1. Ru5Ni3 (P3m1), Cu substituting for Ru (site 2 of 5), 20% Cu: AM05 near-Fermi-level density of states (DOS, window half-width ≈ 0.4 eV) 1.276 states/eV per atom, spin polarisation in the vicinity of the Fermi level -13.41 %, total magnetization of the cell 0.748 μB, highest spin moment of any atom 0.404 μB
2. CuMgCrTe3 (R3m): r2SCAN+rVV10 average volume per atom 24 Å³ per atom
3. Sc5Sb2Te2 (Cmce): r²SCAN DOS at EF with SOC 0.83 per eV per atom
4. BaLa₂PtO₅ (P4/mbm, #127), interstitial hydrogen (Hᵢ): r2SCAN with HSE06 band edges ZPL (h⁺ capture at q = -1) 2.11 eV, dFC (hole capture, initial charge state -1) 0.89 eV, ⟨ħω⟩ (h⁺ capture, initial q = -1) 75 meV, lower bound on the Huang–Rhys factor S for hole capture in charge state -1 11.9, classical activation barrier to radiationless hole capture at a centre of charge -1 0.42 eV, Eem (radiative h⁺ capture, initial charge -1) 1.22 eV
5. ordered CuIn₀.₅Ga₀.₅Te₂ (I4̄2m, #121): r2SCAN+rVV10 number of electrons in occupied 3d states per Cu atom 9.8, normalized first moment of the occupied Cu 3d projected density of states about the VBM -2.36 eV, number of electrons in occupied 5s states per In atom 1.2, normalized first moment of the occupied In 5s projected density of states about the VBM -6.48 eV, number of electrons in occupied 5p states per In atom 1.7, number of electrons in occupied 4s states per Ga atom 1.2
6. YScO₂Te (P2₁/m, #11): r²SCAN Vzz at the Y nucleus 4.78 ×10²¹ V/m², η of the EFG at Y 0.72, Vzz at the Sc nucleus 3.99 ×10²¹ V/m², η of the EFG at Sc 0.75, magnitude of the Sc quadrupole coupling constant 21.2 MHz, highest-frequency Sc NQR line 4.28 MHz
7. Li3MnV(P2O7)2 (P1): r2SCAN+U shifted to the HSE06 gap refractive index at 589 nm in a direction 53° from the a axis 1.61, refractive index at 44° from [001] at a wavelength of 589 nm 1.64, refractive index at 46° from [001] at a wavelength of 589 nm 1.66
8. Sc2MgSn2 (P4/mbm): r²SCAN electronic density of states at the Fermi level N(EF) 0.37 per eV per atom